Compound & Space group & Case & measured & Method & Remark & Result \\
\hline
cubic AlTaO4 (aluminum tantalate) & F-43m & - & - & HSE06+BSE & - & binding energy of the lowest direct exciton 2.189 eV; energy of the lowest bright exciton 4.511 eV; refractive index at 589 nm with excitons 1.636 \\
Y2ScHfP4 & P2/m & - & - & r2SCAN & - & plasma frequency 4.25 eV; rms Fermi velocity 8.38 ×10⁵ m/s; resistivity times mean free path 23.0 ×10⁻¹⁶ Ω m²; lowest plasma frequency 4.19 eV; highest plasma frequency 4.31 eV; resistivity times mean free path along best axis 22.6 ×10⁻¹⁶ Ω m² \\
tetragonal PtAgAu6 & P4/mmm & - & - & r2SCAN & - & elastic constant (C11) 207 GPa; elastic constant (C12) 127 GPa; elastic constant (C13) 147 GPa; elastic constant (C33) 180 GPa; elastic constant (C44) 37.9 GPa; elastic constant (C66) 14.7 GPa \\
monoclinic BaZr2O5(100) surface & C2/m & - & - & r2SCAN & - & surface energy 1.0 J/m² \\
Bi5Nb3O15 & Pnc2 & - & - & r2SCAN & - & refractive indices for light polarised (along a) 2.312; refractive indices for light polarised (along b) 2.432; refractive indices for light polarised (along c) 2.357 \\
trigonal Pd4Cu3Ga2 & P-3m1 & - & - & r2SCAN & - & interband ε2 (0.5 eV) 57; interband ε2 (0.75 eV) 49; interband ε2 (1 eV) 44; interband ε2 (1.25 eV) 28; interband ε2 (1.5 eV) 16; interband ε2 (2 eV) 11 \\
rhombohedral Ba4CdRe2O12 & R3m & - & - & r2SCAN & - & energy above hull 0.0 meV/atom; cohesive energy 5.50 eV/atom; density 7.08 g/cm³; formation energy with spin-orbit coupling -2.420 eV/atom \\
L10 titanium aluminide & - & +0.75% uniaxial strain along [110] & TiAl (tetragonal P4/mmm): a = 2.826, c = 4.074 Å (phase in multiphase Dy-doped Ti-Al alloy, XRD Rietveld refinement); unstrained TiAl (γ, L1_0, P4/mmm): density 3.837 g/cm³ & r2SCAN & - & lattice constant a 2.822 Å; lattice constant c 4.044 Å; density 3.859 g/cm³; mean distance to the nearest neighbour 2.822 Å; shortest distance from Ti to its first shell of neighbours 2.822 Å; longest distance from Ti to its first shell of neighbours 2.848 Å \\
PdIn in contact with Si (001) & - & - & - & r2SCAN with HSE06 band edges & this method failed its lab check & electron barrier 0.66 eV; hole barrier 0.46 eV \\
24R-silicon carbide & - & at 300 K & - & r2SCAN & - & lattice thermal conductivity within one 100 nm grain (a) 99 W/(m K); lattice thermal conductivity within one 100 nm grain (b) 99 W/(m K); lattice thermal conductivity within one 100 nm grain (c) 67 W/(m K) \\
monoclinic TlCu3S2 & C2/m & - & - & PET-OMat-S (machine-learned potential) & - & volume 18 Å³ per atom \\
Ce2BrCl5 & Pm & - & - & r2SCAN+U & - & effective density of valence states at 300 K 2e+21 per cm³; distance to the next valence band of its spin 0.00 eV; distance to the valence top of the other spin 1.14 eV \\
triclinic CuMg2(AsO4)2 & P-1 & - & - & r2SCAN & - & isochoric specific heat at 298 K 0.593 J/(g K) \\
tetragonal Ti2CoPt2CuAl2 & P-4m2 & - & - & r2SCAN & - & field gradient Vzz (Ti) 0.68 ×10²¹ V/m²; field gradient's asymmetry (Ti) 0.65; quadrupole coupling size (Ti) 4.04 MHz; highest NQR line (Ti) 0.826 MHz \\
monoclinic K3Lu(PO4)2 (potassium lutetium double phosphate) & P2_1/m & - & - & r2SCAN & without LO-TO splitting & top optical phonon 1132 cm⁻¹ \\
monoclinic Ba6Y2Ga4O15 & P2/c & - & - & DD-r2SCANH with spin-orbit coupling & - & excess of the least direct gap over the band gap by DD-r2SCANH 0.00 eV \\
monoclinic DyMoO4Cl & C2/m & oxygen-site vacancy, site 4i at 0.46 0 0.2 & - & r2SCAN with HSE06 band edges & further charges may be stable & zero phonon line (hole capture at charge +1) 2.40 eV; relaxation energy (hole capture at charge +1) 1.23 eV; mean phonon energy (hole capture at charge +1) 64 meV; lower bound on the Huang Rhys factor (hole capture at charge +1) 19.1; classical barrier to nonradiative capture (hole capture at charge +1) 0.28 eV; emission peak if radiative (hole capture at charge +1) 1.17 eV \\
orthorhombic Sr2NpTe4 & Pbam & - & - & r2SCAN+rVV10 & - & cohesive energy 4.25 eV/atom; density 5.94 g/cm³ \\
Ca2NiGa3 & P63/mmc & - & - & r2SCAN & - & width of hyperbolic range 0.00 eV; mean interband ε2 from 800 to 2500 nm 34 \\
orthorhombic dicalcium germanide & - & substitutional vanadium impurity at the calcium site, site 4c at 0.15 0.25 0.58 & - & r2SCAN with HSE06 band edges & - & emission width at 300 K (electron capture at charge +1) 0.25 eV \\
LiCaBi & Pnma & at 300 K & - & r2SCAN+rVV10 & - & frequency below which heat is carried in 100 nm grains (50%) 46 cm-1; frequency below which heat is carried in 100 nm grains (90%) 81 cm-1 \\
Rh2CuSb & Fm-3m & - & - & r2SCAN & - & plasma frequency 5.11 eV; rms Fermi velocity 4.77 ×10⁵ m/s; resistivity times mean free path 11.3 ×10⁻¹⁶ Ω m²; spin polarisation of current 12 % \\
CaRuGa4 & Pmma & - & - & r2SCAN & - & nearest neighbours (Ru–Ga) 2.37 Å; nearest neighbours (Ca–Ru) 3.01 Å \\
monoclinic Li5GaS4 & P2_1/m & holes & - & r2SCAN + SOC & - & highest power factor over relaxation time (with a coefficient of at least 100 microvolt per K, 600 K) 16 ×10¹⁰ W/(m K² s) \\